Compound	Theory	Remark	Result
Cmc21 Bi2GeO5(100) on P31c Si3N4(10-10)	r2SCAN+rVV10 with HSE06 band edges	-	valence band offset (film relative to the substrate) -0.82 eV
BaAl2Te4(100) [P4/nbm]/WSe2(0001) [P6_3/mmc] heterojunction	r2SCAN+rVV10 with HSE06 band edges	-	valence band offset (film relative to the substrate) -0.648 eV; conduction band offset (film relative to the substrate) -0.0520 eV
CuInSe2(101) [I-42d]/ZnSnAs2(101) [I-42d] heterojunction, coincidence cell 2	r2SCAN+rVV10	this method missed its lab check	valence band offset (film relative to the substrate) -0.06 eV; conduction band offset (film relative to the substrate) -0.32 eV
AlInP2(100) [P-4m2] [zincblende (110)]/K3P(0001) [P6_3/mmc] heterojunction, coincidence cell 2	r2SCAN+rVV10 with HSE06 band edges	-	valence band offset (film relative to the substrate) -0.869 eV; conduction band offset (film relative to the substrate) 0.445 eV
CsPbCl3(100) [Pm-3m]/SrTiN2(001) [P4/nmm] heterojunction	r2SCAN+rVV10 with HSE06 band edges	-	valence band offset (film relative to the substrate) 0.336 eV; conduction band offset (film relative to the substrate) -0.0286 eV
GeSe(100) [Pnma]/AlAs(110) [F-43m] heterojunction	r2SCAN+rVV10 with HSE06 band edges	-	valence band offset (film relative to the substrate) 0.476 eV; conduction band offset (film relative to the substrate) -0.172 eV
MgSe(100) [Fm-3m]/As2Te3(001) [C2/m] heterojunction	r2SCAN+rVV10 with HSE06 band edges	-	valence band offset (film relative to the substrate) -0.56 eV; conduction band offset (film relative to the substrate) 1.31 eV
Fm-3m BaF2(111) on I41/a CaMoO4(112), fit 2	r2SCAN+rVV10 with HSE06 band edges	-	valence band offset (film relative to the substrate) -1.62 eV; conduction band offset (film relative to the substrate) 2.39 eV
AlAs(110) [F-43m]/GaN(110) [F-43m] heterojunction	r2SCAN+rVV10 with HSE06 band edges	-	valence band offset (film relative to the substrate) 1.22 eV; conduction band offset (film relative to the substrate) 0.20 eV
Ga2AsP(001) [P-4m2] [zincblende (100)]/AlP(100) [F-43m] heterojunction, coincidence cell 2	r2SCAN+rVV10	not checked against measurements	valence band offset (film relative to the substrate) 0.91 eV; conduction band offset (film relative to the substrate) 0.42 eV
CdSiAs2(110) [I-42d]/AgGaSe2(110) [I-42d] heterojunction, coincidence cell 3	r2SCAN+rVV10	this method missed its lab check	valence band offset (film relative to the substrate) 0.31 eV; conduction band offset (film relative to the substrate) 0.60 eV
Fm-3m Tl2PtCl6(110) on Pnma SrIn2O4(001)	r2SCAN+rVV10 with HSE06 band edges	-	valence band offset (film relative to the substrate) -0.47 eV; conduction band offset (film relative to the substrate) -1.39 eV